NaSbP2S6 [#14] | r²SCAN | elastic stiffness constant C44 13.4 GPa | elastic stiffness constant C55 9.0 GPa | elastic stiffness constant C66 13.2 GPa | elastic stiffness constant C15 -0.7 GPa | elastic stiffness constant C25 0.9 GPa | elastic stiffness constant C35 -0.3 GPa
Y3WO7 [#20] | r2SCAN+U and HSE06 | elastic stiffness constant C44 97.6 GPa | elastic stiffness constant C55 94.8 GPa | elastic stiffness constant C66 26.7 GPa
Y5Mo2C7 [#65] | r²SCAN | elastic stiffness constant C11 345 GPa | elastic stiffness constant C12 76.6 GPa | elastic stiffness constant C13 49.6 GPa | elastic stiffness constant C22 290 GPa | elastic stiffness constant C23 93.3 GPa | elastic stiffness constant C33 271 GPa
ScNiRu2Ga4 [#166] | r²SCAN | elastic stiffness constant C11 268 GPa | elastic stiffness constant C12 132 GPa | elastic stiffness constant C13 97.9 GPa | elastic stiffness constant C33 88.6 GPa | elastic stiffness constant C44 63.7 GPa | elastic stiffness constant C14 -44.7 GPa
La12Mn5C15 [#189] | r²SCAN | elastic stiffness constant C11 196 GPa | elastic stiffness constant C12 61.2 GPa | elastic stiffness constant C13 42.6 GPa | elastic stiffness constant C33 188 GPa | elastic stiffness constant C44 30.9 GPa
Ba2BiF8 [#44] | r²SCAN | elastic stiffness constant C11 104 GPa | elastic stiffness constant C12 48.1 GPa | elastic stiffness constant C13 41.8 GPa | elastic stiffness constant C22 54.3 GPa | elastic stiffness constant C23 43.6 GPa | elastic stiffness constant C33 92.1 GPa
Ca2Au3In4Si2 [Cmmm] | r²SCAN | elastic stiffness constant C44 28.8 GPa | elastic stiffness constant C55 28.8 GPa | elastic stiffness constant C66 34.0 GPa
AuSnF [C2] | r²SCAN | elastic stiffness constant C44 12.3 GPa | elastic stiffness constant C55 13.3 GPa | elastic stiffness constant C66 20.2 GPa | elastic stiffness constant C15 -4.3 GPa | elastic stiffness constant C25 -0.9 GPa | elastic stiffness constant C35 -5.3 GPa
Y2Zn3Ga4Al [#115] | r²SCAN | elastic stiffness constant C11 141 GPa | elastic stiffness constant C12 54.4 GPa | elastic stiffness constant C13 54.1 GPa | elastic stiffness constant C33 172 GPa | elastic stiffness constant C44 54.4 GPa | elastic stiffness constant C66 52.8 GPa
C14H22CoN4O10 [#2] | r2SCAN+rVV10 | elastic stiffness constant C24 -3.9 GPa | elastic stiffness constant C25 -2.2 GPa | elastic stiffness constant C26 -1.2 GPa | elastic stiffness constant C34 -3.0 GPa | elastic stiffness constant C35 -4.9 GPa | elastic stiffness constant C36 0.2 GPa
Ba6Rh2PdAg [#146] | r²SCAN | elastic stiffness constant C15 -0.7 GPa
Sc3PN [#63] | r²SCAN | elastic stiffness constant C44 91.2 GPa | elastic stiffness constant C55 99.7 GPa | elastic stiffness constant C66 101 GPa